{"formula": "SnCu2Cs3Br9", "sg": "P-3m1", "xc": "r2SCAN+rVV10", "average QTAIM atomic volume of Cs [Å^3]": 35.8, "average QTAIM atomic volume of Cu [Å^3]": 12.6, "average QTAIM atomic volume of Sn [Å^3]": 17.5, "average QTAIM atomic volume of Br [Å^3]": 33.5}